K2Cu2Cd(CN)6 in C2/m; DFT-r2SCAN; volume of the conventional unit cell: 622.5 Å³; number of formula units Z: 2; volume per atom: 18.31 Å³
Mg4ZrTiFe2Rh8 in I4/mmm; PET-OMat-S (machine-learned potential); unit-cell volume: 476.0 Å³; number of atoms in the cell: 32; volume per atom: 14.87 Å³
hexagonal YPd2Al in P6_3/mmc; BLYP; unit cell volume: 159.2 Å³; number of formula units Z: 2
orthorhombic copper germanium sulfide in Imm2; CHGNet 0.3.0 (machine-learned potential); cell volume V (Z = 2): 225.2 Å³
cubic Mo3Rh in Pm-3n; PET-OMat-S (machine-learned potential); volume of the conventional unit cell (Z = 2): 123.1 Å³
orthorhombic LiCo2O4 in Imma; DFT-PBEsol; cell volume V (Z = 4): 251.2 Å³
orthorhombic HgCdSeTe in Amm2; PET-OMat-S (machine-learned potential); volume of the conventional unit cell: 231.4 Å³; number of formula units Z: 2
tetragonal Ti2MoCN2 in I4/mmm; DFT-r2SCAN; cell volume V (Z = 2): 117.7 Å³
monoclinic BiSbSeTe2 in Cm; rev-vdW-DF2; unit-cell volume: 657.6 Å³; number of atoms in the cell: 20
La2WO5(O2) in P3; r2SCAN+rVV10; unit cell volume (30 atoms): 405.0 Å³
orthorhombic AgSn2 in Pnnm; DFT-PBEsol; cell volume V: 149.0 Å³; number of atoms in the cell: 6
tetragonal Rb2ZnGeTe4 in I-42m; DFT-PBEsol; unit cell volume (Z = 2): 524.9 Å³